{"formula": "CaCoSi2", "sg": "P21/m", "xc": "DFT (r2SCAN)", "formation energy relative to the convex hull [meV atom⁻¹]": 17, "cohesive energy per atom [eV atom⁻¹]": 4.56, "density of states at the Fermi energy [per eV per atom]": 0.31, "bare electronic specific heat coefficient γ [mJ/(mol K²)]": 2.96, "density [g/cm^3]": 3.93}
{"formula": "YRuSn₂", "sg": "Cmcm, no. 63", "xc": "DFT (r2SCAN)", "formation energy relative to the convex hull [meV atom⁻¹]": 0.0, "cohesive energy per atom [eV atom⁻¹]": 4.79, "density of states at the Fermi energy [per eV per atom]": 0.38, "bare electronic specific heat coefficient γ [mJ/(mol K²)]": 3.56, "density [g/cm^3]": 8.20, "formation energy with SOC [eV atom⁻¹]": -0.559}
{"formula": "CaRh₂Sb₂", "sg": "P4/nmm, no. 129", "xc": "DFT (r2SCAN)", "formation energy relative to the convex hull [meV atom⁻¹]": 44, "cohesive energy per atom [eV atom⁻¹]": 4.35, "density of states at the Fermi energy [per eV per atom]": 0.51, "bare electronic specific heat coefficient γ [mJ/(mol K²)]": 6.00, "density [g/cm^3]": 7.63, "formation energy with SOC [eV atom⁻¹]": -0.731}
{"formula": "ZrPd₃Au₄", "sg": "Immm, no. 71", "xc": "DFT (r2SCAN)", "formation energy relative to the convex hull [meV atom⁻¹]": 0.0, "cohesive energy per atom [eV atom⁻¹]": 4.41, "density of states at the Fermi energy [per eV per atom]": 0.28, "bare electronic specific heat coefficient γ [mJ/(mol K²)]": 5.28, "density [g/cm^3]": 14.79, "formation energy with SOC [eV atom⁻¹]": -0.455}
{"formula": "MnPt₂Te₆", "sg": "C2/m, no. 12", "xc": "r2SCAN+rVV10", "formation energy relative to the convex hull [meV atom⁻¹]": 35, "cohesive energy per atom [eV atom⁻¹]": 3.80, "density of states at the Fermi energy [per eV per atom]": 0.28, "bare electronic specific heat coefficient γ [mJ/(mol K²)]": 5.94, "density [g/cm^3]": 8.23, "formation energy with SOC [eV atom⁻¹]": -0.374}
{"formula": "Y₆ZnTe₅", "sg": "C2/m, no. 12", "xc": "r2SCAN+rVV10", "formation energy relative to the convex hull [meV atom⁻¹]": 0.0, "cohesive energy per atom [eV atom⁻¹]": 4.77, "density of states at the Fermi energy [per eV per atom]": 0.36, "bare electronic specific heat coefficient γ [mJ/(mol K²)]": 10.3, "density [g/cm^3]": 5.99, "formation energy with SOC [eV atom⁻¹]": -1.405}
{"formula": "In₅Ga₂Sn₄", "sg": "C2/m, no. 12", "xc": "DFT (r2SCAN)", "formation energy relative to the convex hull [meV atom⁻¹]": 94, "cohesive energy per atom [eV atom⁻¹]": 2.70, "density of states at the Fermi energy [per eV per atom]": 0.42, "bare electronic specific heat coefficient γ [mJ/(mol K²)]": 10.9, "density [g/cm^3]": 6.97, "formation energy with SOC [eV atom⁻¹]": 0.096}
{"formula": "Cu2MgSbS4", "sg": "I-42m", "xc": "DFT (r2SCAN)", "formation energy relative to the convex hull [meV atom⁻¹]": 121, "cohesive energy per atom [eV atom⁻¹]": 3.53, "density of states at the Fermi energy [per eV per atom]": 0.43, "bare electronic specific heat coefficient γ [mJ/(mol K²)]": 8.00, "density [g/cm^3]": 3.91, "formation energy with SOC [eV atom⁻¹]": -0.547}
{"formula": "Hf2Zn3Ga", "sg": "Fmmm", "xc": "DFT (r2SCAN)", "formation energy relative to the convex hull [meV atom⁻¹]": 0.0, "cohesive energy per atom [eV atom⁻¹]": 3.71, "density of states at the Fermi energy [per eV per atom]": 0.37, "bare electronic specific heat coefficient γ [mJ/(mol K²)]": 5.28, "density [g/cm^3]": 10.43, "formation energy with SOC [eV atom⁻¹]": -0.375}
{"formula": "Y₄InAsTe₂", "sg": "P2/m, no. 10", "xc": "r2SCAN+rVV10", "formation energy relative to the convex hull [meV atom⁻¹]": 71, "cohesive energy per atom [eV atom⁻¹]": 4.91, "density of states at the Fermi energy [per eV per atom]": 0.24, "bare electronic specific heat coefficient γ [mJ/(mol K²)]": 4.64, "density [g/cm^3]": 5.91, "formation energy with SOC [eV atom⁻¹]": -1.394}
{"formula": "Ba₄RhIn", "sg": "C2/c, no. 15", "xc": "DFT (r2SCAN)", "formation energy relative to the convex hull [meV atom⁻¹]": 25, "cohesive energy per atom [eV atom⁻¹]": 2.98, "density of states at the Fermi energy [per eV per atom]": 0.50, "bare electronic specific heat coefficient γ [mJ/(mol K²)]": 7.08, "density [g/cm^3]": 5.30}
{"formula": "Hf₄Ti₂Al₃N₃", "sg": "C2/c, no. 15", "xc": "DFT (r2SCAN)", "formation energy relative to the convex hull [meV atom⁻¹]": 34, "cohesive energy per atom [eV atom⁻¹]": 6.20, "density of states at the Fermi energy [per eV per atom]": 0.37, "bare electronic specific heat coefficient γ [mJ/(mol K²)]": 10.3, "density [g/cm^3]": 8.75, "formation energy with SOC [eV atom⁻¹]": -1.199}
{"formula": "La₆Mg₂FeCo", "sg": "R3m, no. 160", "xc": "DFT (r2SCAN)", "formation energy relative to the convex hull [meV atom⁻¹]": 132, "cohesive energy per atom [eV atom⁻¹]": 3.61, "density of states at the Fermi energy [per eV per atom]": 1.11, "bare electronic specific heat coefficient γ [mJ/(mol K²)]": 26.2, "density [g/cm^3]": 5.35}
{"formula": "BaZr₂Bi₂", "sg": "I4/mmm, no. 139", "xc": "r2SCAN+rVV10", "formation energy relative to the convex hull [meV atom⁻¹]": 105, "cohesive energy per atom [eV atom⁻¹]": 4.48, "density of states at the Fermi energy [per eV per atom]": 0.58, "bare electronic specific heat coefficient γ [mJ/(mol K²)]": 6.80, "density [g/cm^3]": 7.85, "formation energy with SOC [eV atom⁻¹]": -0.603}
{"formula": "NiPO₄", "sg": "C2, no. 5", "xc": "r2SCAN+U", "formation energy relative to the convex hull [meV atom⁻¹]": 234, "density of states at the Fermi energy [per eV per atom]": 0.11, "bare electronic specific heat coefficient γ [mJ/(mol K²)]": 1.50, "density [g/cm^3]": 3.43}
{"formula": "Y₅As₄S", "sg": "Immm, no. 71", "xc": "DFT (r2SCAN)", "formation energy relative to the convex hull [meV atom⁻¹]": 5, "cohesive energy per atom [eV atom⁻¹]": 5.44, "density of states at the Fermi energy [per eV per atom]": 0.18, "bare electronic specific heat coefficient γ [mJ/(mol K²)]": 4.4, "density [g/cm^3]": 5.37}